DFT results

| Formula | Space group | System | Theory | Remark | Result |
|---|---|---|---|---|---|
| KLiTa2O6 | #5 | +1% (010) biaxial strain | DFT-LDA | - | hole mass (harmonic mean over directions) 1.596 m_e |
| GaAl2P2As | #8 | - | PBEsol+D3 | - | hole mass (harmonic mean over directions) 0.263 m_e |
| antifluorite Na2S | - | P = 2 GPa | LDA (VWN) | doubtful | hole mass (harmonic mean over directions) 0.906 m_e |
| SnSi3C4 | #38 | - | GFN1-xTB (tight binding) | - | hole mass (harmonic mean over directions) 0.858 m_e; shear modulus (Hill average) 118.5 GPa; Young's modulus (Hill average) 295.3 GPa |
| CaO | - | -0.8% uniaxial deformation along [111] | GGA-PBEsol | - | hole mass (harmonic mean over directions) 0.814 m_e; energy relative to the unstrained cell 0.586 meV/atom; uniaxial stress, positive in tension -1.492 GPa |
| antiperovskite K3BrO | - | lattice parameters set to K3AuO values | DFT-LDA | - | hole mass (harmonic mean over directions) 1.056 m_e |
| B2AsSb | #160 | - | mBJ | - | hole mass (harmonic mean over directions) 0.245 m_e |
| Al2PAs | #156 | -1.2% (11-20) biaxial strain | GGA-PBEsol | - | hole mass (harmonic mean over directions) 0.337 m_e; energy relative to the unstrained cell 3.118 meV/atom; mean in-plane stress, positive in tension -1.872 GPa |
| stannite-type CuZn2GaS4 | - | - | GGA-PBEsol | - | hole mass (harmonic mean over directions) 0.403 m_e |
| Zn2AlCr3S8 | #166 | - | GGA-PBE | - | hole mass (harmonic mean over directions) 2.409 m_e; shear modulus (Hill average) 43.49 GPa; Young's modulus (Hill average) 111.9 GPa; highest zone-centre vibration of the computed cell 391.4 cm⁻¹; largest spin moment on one atom 2.674 μB; energy of mixing from ZnCr2S4 and ZnAl2S4 in the I41/amd structure -2.979 meV/atom |
| CdHgIn2Al2O8 | #6 | -2.4% (001) biaxial strain | SCAN | doubtful | hole mass (harmonic mean over directions) 2.495 m_e |
| InBN2 | P-4m2 | - | GGA-PBEsol | - | hole mass (harmonic mean over directions) 0.294 m_e; shear modulus (Hill average) 113.6 GPa; Young's modulus (Hill average) 290.6 GPa; elastic constant C11 397.7 GPa; elastic constant C12 73.37 GPa |
| zircon-type HfSiO4 | - | P = 3 GPa | GGA-PBE | doubtful | hole mass (harmonic mean over directions) 2.440 m_e |
| thortveitite (Sc2Si2O7) | #12 | +2% (001) biaxial strain | GGA-PBEsol | doubtful | hole mass (harmonic mean over directions) 1.998 m_e |
| CdZnTe2 | #115 | - | PW91 | - | hole mass (harmonic mean over directions) 0.153 m_e |
| InAlN2 | #160 | - | GGA-PBE | - | hole mass (harmonic mean over directions) 0.345 m_e |
| Na2O | #225 | -3% uniaxial deformation along [001] | GGA-PBE | doubtful | hole mass (harmonic mean over directions) 1.378 m_e |
| K2Y2S3O | #6 | - | GGA-PBEsol | - | hole mass (harmonic mean over directions) 0.629 m_e; shear modulus (Hill average) 27.48 GPa; Young's modulus (Hill average) 67.98 GPa; highest zone-centre vibration of the computed cell 392.1 cm⁻¹; energy of mixing from KYS2 and KYO2 in the R-3m structure 56.04 meV/atom; Poisson's ratio (Hill average) 0.237 |
| Sr2ZrTiO6 | P4mm | - | r2SCAN+rVV10 | doubtful | hole mass (harmonic mean over directions) 1.396 m_e |
| AlIn2F9 | P-3m1 | - | GGA-PBEsol | doubtful | hole mass (harmonic mean over directions) 2.748 m_e |
| antifluorite Li2Se | - | - | WC | - | hole mass (harmonic mean over directions) 0.564 m_e |
| zinc-blende SiGe | #216 | +2% uniaxial deformation along [111] | optB86b-vdW | - | hole mass (harmonic mean over directions) 0.137 m_e; energy relative to the unstrained cell 4.148 meV/atom; uniaxial stress, positive in tension 3.127 GPa |
| KNa2CuO2 | I4mm | at 4 GPa | r²SCAN | doubtful | hole mass (harmonic mean over directions) 2.435 m_e |
| alpha-CaF2 | - | -1.5% biaxial strain parallel to (001), zero out-of-plane strain | GGA-PBEsol | - | hole mass (harmonic mean over directions) 1.833 m_e; energy relative to the unstrained cell 5.137 meV/atom; mean in-plane stress, positive in tension -3.441 GPa |